Computed values

Within r2SCAN+U, B2NiO6Si (R-3, #148) (temp. 600 K) is found to have a grain-interior phonon thermal conductivity parallel to a at 100 nm grain size of 9.5 W/mK, a b-axis κ_ph within one 100 nm crystallite of 9.5 W/mK and a lattice contribution to the thermal conductivity along c within one grain of size 100 nm of 6.0 W/mK.
an amorphous solid of 15.0% As, 10.0% Si, 75.0% Te by atoms was studied in r2SCAN+rVV10 (remark: a learned potential made the glass; this method failed its lab check; its conductivities tend to be low), where its Allen–Feldman thermal conductivity κ_AF at 300 K equals 0.121 W/mK and its thermal diffusivity α at 300 K equals 0.107 mm²/s.
Within DFT (r2SCAN), the (110) surface of lithium gallosilicate bromide sodalite (BrGa3Li4O12Si3) (terminated by half a layer of Li2Br, with O beneath) is found to have an outward relaxation of surface Br atoms relative to the slab center of -0.05 Å.
Within DFT-LDA, AgIn2Sc (Fm-3m, #225) is found to have a ΔH_f of -0.27 eV atom⁻¹.
Within r2SCAN + SOC, holes in the valence band of NSbSr3 (P6_3/mmc, #194) is found to have a Seebeck coefficient α for a doping density of 1e+18/cm³ at 600 K of 447 uV/K, a Seebeck coefficient α for a doping density of 1e+19/cm³ at 600 K of 257 uV/K, a Seebeck coefficient α for a doping density of 1e+20/cm³ at 600 K of 111 uV/K and a Seebeck coefficient α for a doping density of 1e+21/cm³ at 600 K of 58 uV/K.
Within r2SCAN + SOC, HoSe2Tl (R-3m, #166) is found to have an undoped Seebeck coefficient at 900 K in the density-of-states scattering model of 737 uV/K.
C10H14Cl2N4O7P2 (C2/c) was studied in r2SCAN+rVV10, where its first-neighbor distance r(H–N) equals 1.02 Å, its first-neighbor distance r(H–O) equals 1.02 Å, its first-neighbor distance r(C–H) equals 1.08 Å, its first-neighbor distance r(C–N) equals 1.32 Å, its smallest carbon–carbon separation d_min equals 1.37 Å and its first-neighbor distance r(P–O) equals 1.50 Å.
zinc zirconate (ZnZrO3) (R-3, #148) was studied in DFT (PBEsol), where its elastic stiffness constant C33 equals 216.2 GPa, its elastic stiffness constant C44 equals 27.36 GPa, its Poisson's ratio (Hill) equals 0.392, its speed of sound (longitudinal, polycrystalline) equals 6.062 km/s, its isotropic aggregate V_S equals 2.557 km/s and its Debye temperature (elastic) equals 381.3 K.
Al2CoFeRh2Ti2 (P-4m2, #115) was studied in DFT (r2SCAN), where its largest sphere-integrated spin magnetisation equals 1.33 μB.
Fe5O8 (C2/m, #12) was studied in r2SCAN + SOC, where its spin part of the magnetisation equals 0.33 T.
Within r2SCAN+rVV10, C16H12ClFO3S (P-1, #2) is found to have an energy above hull (E_hull) of 252 meV atom⁻¹, an atomisation energy per atom of 5.08 eV atom⁻¹ and a mass density of 1.62 g cm⁻³.
Ag on the Bi site in AgBiF4 (P4/mmm, #123) was studied in r2SCAN with HSE06 band edges (remark: further charges may be stable), where its unpaired-electron count n_unp at a net charge of -1 equals 1 and its unpaired-electron count n_unp at a net charge of -2 equals 0.00.
AlInS2Se (Cc, #9) was studied in optB88-vdW, where its excess enthalpy over a mechanical mixture of I41md In2S2Se and I41md Al2S2Se equals -5.417 meV atom⁻¹.
Within DFT (r2SCAN), Ba2F2S2Zn (P-4m2, #115) is found to have an energy above hull (E_hull) of 52 meV atom⁻¹, an atomisation energy per atom of 4.61 eV atom⁻¹ and a mass density of 4.84 g cm⁻³.
A neutral B vacancy defect in B2Cr3 (P4/mbm, #127) (in the boron-rich limit, using a cell of 30 atoms) was studied in hybrid DFT (HSE06) (remark: doubtful: it includes the strain energy of another functional's geometry), where its E_f equals 1.74 eV.
LaMoP2Ru (I-4m2, #119) was studied in DFT (r2SCAN), where its R(450 nm) equals 48 %, its R(550 nm) equals 46 %, its R(633 nm) equals 46 % and its R(650 nm) equals 46 %.
Within DFT (r2SCAN), Ga2Rh3Sc2 (C2/m, #12) is found to have a ratio of absorption cross-section to particle volume for a small sphere suspended in water at wavelengths of 400 to 700 nm of 15 μm²/μm³ and a ratio of absorption cross-section to particle volume for a small sphere suspended in water at wavelengths of 700 to 1350 nm of 5.5 μm²/μm³.
MgOSc2Ti (P4/mmm, #123) was studied in DFT (r2SCAN), where its elastic constant C11 equals 175 GPa, its elastic constant C12 equals 56.1 GPa, its elastic constant C13 equals 66.9 GPa, its elastic constant C33 equals 135 GPa, its elastic constant C44 equals 72.6 GPa and its elastic constant C66 equals 78.8 GPa.
Ga3InMg2 (C2/c, #15) was studied in DFT (r2SCAN), where its mean atoms-in-molecules (AIM) basin volume for Mg equals 7.2 Å³, its mean atoms-in-molecules (AIM) basin volume for In equals 31.2 Å³ and its mean atoms-in-molecules (AIM) basin volume for Ga equals 24.5 Å³.
Li at the Sr position in GaGeNSr2 (P2_1/m, #11) (crystallographic site 2e, x/a = 0.2, y/b = 0.25, z/c = 0.97) was studied in hybrid DFT (HSE06), where its trap level E_t − E_v (0/1−) equals 0.00 eV and its trap depth E_c − E_t (0/1−) equals 0.50 eV.
Within DFT (r2SCAN), BiCuO2 (C2/m, #12) is found to have an electron Fröhlich coupling constant of 1.62, a polaronic binding energy of a conduction electron of 54 meV, a polaron effective mass m*_p (electron) of 0.53 m_0, a Fröhlich α (holes) of 4.53, a binding energy E_pol of a hole polaron of 156 meV and an averaged LO-phonon energy E_LO of 33 meV.
Within r2SCAN+U, InMgMnO4 (P4_122, #91) is found to have a maximum phonon frequency of 673 1/cm, a maximum longitudinal phonon frequency at the Gamma point of 665 1/cm, a phonon band center of 357 1/cm, a Debye temperature θ_D from the average phonon frequency of 685 K, a largest frequency gap in the phonon band structure of 11 1/cm and a zero-point energy correction of 66.4 meV atom⁻¹.
Cu2GaGeY (P4/nmm, #129) was studied in DFT (r2SCAN), where its product of resistivity and electron mean free path along the least favourable axis equals 16.7 ×10⁻¹⁶ Ω m².
Within r2SCAN + SOC, Y2FeCo3 (P63/mmc) is found to have an anisotropy constant K of -0.50 MJ/m³, a magnetocrystalline anisotropy energy of -0.074 meV per magnetic atom and a spin part of the magnetisation of 0.70 T.
Within r2SCAN+rVV10, Br3CsRb2 (P-3m1, #164) is found to have an energy above hull (E_hull) of 19 meV atom⁻¹, an atomisation energy per atom of 3.14 eV atom⁻¹ and a mass density of 3.55 g cm⁻³.
NiO3Zr (R-3, #148) (+1% (10-10) biaxial strain) was studied in MACE-MPA-0 (machine-learned potential), where its minimum optical phonon frequency ω_min at the Γ point (imaginary modes negative) equals 148.6 1/cm.
Within r2SCAN+rVV10, non-crystalline Hf0.72Ti0.28O2 (remark: a learned potential made the glass; this method failed its lab check; its conductivities tend to be low) is found to have an AF thermal conductivity at 100 K of 0.405 W/mK, an AF thermal conductivity at 150 K of 0.576 W/mK, an AF thermal conductivity at 200 K of 0.710 W/mK, an AF thermal conductivity at 250 K of 0.809 W/mK, an AF thermal conductivity at 400 K of 0.974 W/mK and an AF thermal conductivity at 500 K of 1.03 W/mK.
PbCdTe2 (P3m1) was studied in rVV10, where its average volume per atom equals 35.5 Å³/atom.
Within r2SCAN + SOC, C9H16B9NO (P-1, #2) is found to have a valence-band spin splitting Δ_v of 0.00 meV, a valence-band linear Rashba/Dresselhaus spin-splitting coefficient of 0.00 eV Å, a spin splitting Δ_CB of 0.00 meV and a coefficient α of the linear-in-k spin splitting in the conduction band of 0.00 eV Å.
Sc on Si's site in Si2ON2 (Cmc21) was studied in r2SCAN with HSE06 band edges (remark: further charges may be stable), where its unpaired-electron count n_unp at a net charge of 0 equals 1 and its unpaired-electron count n_unp at a net charge of -1 equals 0.00.
Within r2SCAN with HSE06 band edges, H in an interstitial position in Ga7N8Sc (Cm, #8) (at the chemical potential limit most favorable to the defect) is found to have a defect formation energy ΔH_D,q (q = +1, E_F = E_V) of -0.73 eV and a defect formation energy ΔH_D,q (q = -1, E_F = E_V) of 5.19 eV.
Within DFT (r2SCAN), the (100) InNb48Si15 surface (P1, #1) is found to have a specific surface energy of 2.39 J/m^2.